According to HSE06, the Ga_{Al}–Zn_{Al} complex in alpha-Al₂O₃ (remark: some electrons of Ga_Al–Zn_Al(-3) may be the host's own; shallow levels aren't counted) has a most negative stable charge state of -3 e. According to r²SCAN+rVV10, Cs1 Li1 Se3 Zr1 [P2₁/m] has an effective electron mass in the b direction of 0.35 m₀ and a m_e* along a of 3.7 m₀. At the r2SCAN level, Hf3 Sn1 Ti2 [Cmmm] shows a N(E_F) with SOC of 0.52 per eV per atom. According to PBE+D3, B2 ZrCo (remark: in its own antiferromagnetic order) has a magnetization M of 0.00 Bohr magnetons per atom. According to r2SCAN, Sr(OH)Br [C2/m] has a static dielectric constant ε_0 of 6.6. At the SevenNet-0 (machine-learned potential) level, Ag1 F6 Pb1 Rb1 [P312] (remark: without LO-TO splitting) shows a maximum zone-center phonon frequency (no LO-TO splitting) of 406 cm^-1. At the r2SCAN level, Al5 Cu3 La1 [Cmcm] shows an interband imaginary permittivity ε″ at 3 eV of 17 and an interband imaginary permittivity ε″ at 5 eV of 6.3. At the PBEsol level, V_{Al}⁰ in a sheet of Al1 Ga1 Se3 (60-atom supercell) (remark: doubtful: the cell isn't fully relaxed) shows a computed maximum gap around the Fermi energy of 1.769 eV and a computed energy of the lowest unoccupied state relative to the highest occupied state of 0.000 eV. At the r2SCAN level, Cu1 In1 Pt1 Y1 [F-43m] shows a CIE L* of 80, an a* (CIELAB colour) of -2, a b* value of 30 and a CIELAB chroma C* of 30. At the r2SCAN level, B1 Ni4 Zr1 [P6/mmm] shows a D(E_F) of 0.51 per eV per atom. According to r2SCAN, Pd1 Ru2 Ta1 [P4/mmm] has a bulk modulus of 279 GPa. At the r2SCAN level, Co3 Ir3 Ni2 [C2/m] shows a stiffness coefficient c11 of 428 GPa, a stiffness coefficient c12 of 125 GPa, a stiffness coefficient c13 of 110 GPa, a stiffness coefficient c22 of 402 GPa, a stiffness coefficient c23 of 140 GPa and a stiffness coefficient c33 of 406 GPa. According to r²SCAN+rVV10, Cu1 H4 N1 Se4 W1 [P1] has a N 2p orbital occupancy per atom of 4.2, a centre of gravity of the occupied N 2p states with respect to the top of the valence band of -9.85 eV, a H 1s orbital occupancy per atom of 0.4, a centre of gravity of the occupied H 1s states with respect to the top of the valence band of -9.85 eV, a Cu 3d orbital occupancy per atom of 9.6 and a centre of gravity of the occupied Cu 3d states with respect to the top of the valence band of -2.47 eV. According to r²SCAN with HSE06 band edges, ZrSi2 on Si(110), with segregated Sr (remark: this method failed its lab check) has an electron barrier height of 0.38 eV and a hole barrier height of 0.74 eV. According to r2SCAN, Nb2 Ni3 Pt4 [C2/m] has a D(E_F) of 0.61 per eV per atom. According to r²SCAN+rVV10, Ge₂₀Sb₁₃Te₆₇ glass (remark: a learned potential made the glass) has a volumetric mass density of 5.66 g/cm3. At the HSE06 level, F8 Ni2 Pt1 [C2/m] shows a maximum absolute local magnetic moment on Ni (atomic-sphere integration) of 1.75 Bohr magnetons. According to r²SCAN+rVV10, Ba2 S4 Sn1 [P2₁/c] has a zz component of the Sn electric-field-gradient tensor in its principal axis system of -4.16 ×10²¹ V/m² and an EFG asymmetry parameter η at the Sn site of 0.26. According to HSE06, Fe1 Nb3 Ru2 Ti6 [Cmmm] (under uniaxial strain of -1.5% in the [100] direction) has an average volume per atom of 15.6 Å3/atom. According to r2SCAN, Cs3BaPb2Po(CO3)2F3 [P3m1] has a crystal density of 5.52 g/cm3, an E_compound − E_competing phases of 22 meV/atom and an atomisation energy per atom of 4.67 eV per atom. At the r2SCAN level, Ge1 Ni3 [P6₃/mmc] shows a formation energy from the elements of -0.22 eV per atom. Experiment gives Ge1 Ni3 (Pm-3m) a formation enthalpy of -117 kJ/mol. According to PBEsol, the (110) surface of Ni5Ge [Cmme] (6.0 Å film) has a DOS near E_F (about ±0.2 eV) of 1.512 states/eV per atom, a spin polarisation near the Fermi level of -56.13 % and a maximum local spin moment of 0.488 Bohr magnetons. According to r²SCAN with HSE06 band edges, Dy_{Mg} in Mg2 N3 V1 [Cmc2₁] (under the most favorable growth conditions for the defect) (remark: further charges may be stable) has a defect formation energy with E_F halfway between the VBM and CBM of 0.02 eV. At the r²SCAN+rVV10 with HSE06 band edges level, a film of PbS(100) [Fm-3m] on SrZrO₃(100) [Pm-3m] shows a VBO (PbS − SrZrO₃) of 1.99 eV. At the r2SCAN level, the Li1 O2 Ta1(10-10) surface [P6₃/mmc] (outermost layer Ta (out of TaO₂), subsurface 2 O (out of TaO₂) and 2 Li) shows a γ_surf of 1.91 J/m². According to r2SCAN, Pd7 Y3 [C2/m] has a formation energy from the elements of -0.88 eV per atom. According to r²SCAN+rVV10 and r²SCAN, Mo2 S4 Se2 W1 [P3m1] has a dominant Raman mode frequency of 255 cm^-1, an area % of the strongest Raman peak of 30, a scattering efficiency of the strongest Raman line of 1300 ×10⁻⁹ per cm per sr, a total Raman scattering efficiency of 4300 ×10⁻⁹ per cm per sr and a ⟨ε_∞⟩ of 11.34. According to PBEsol+DMFT, tetragonal Mo₂B [I4/mcm] (-1.5% isotropic strain within the (100) plane) has a largest local d moment surviving at long times in the paramagnet of 0.112 Bohr magnetons, a largest instantaneous d-shell moment m_inst of 1.733 Bohr magnetons and a quasi-particle mass in units of the bare band mass of 1.095. According to r2SCAN, ordered PtGe₀.₅Si₀.₅ [P2₁/m] has an average volume per atom of 15.8 Å3/atom. According to r²SCAN+SOC, the (100) surface of Ta3Mo [I4/mmm] (4.6 Å film) has a vacuum work function of 4.64 eV. According to r²SCAN+U, CoGeO3 [C2/c] has a stiffness coefficient c44 of 68.4 GPa, a stiffness coefficient c55 of 59.4 GPa, a stiffness coefficient c66 of 54.8 GPa, a stiffness coefficient c15 of 25.1 GPa, a stiffness coefficient c25 of 24.9 GPa and a stiffness coefficient c35 of 13.0 GPa. According to r²SCAN+U, O11 V6 [Cmcm] has a crystal density of 4.29 g/cm3.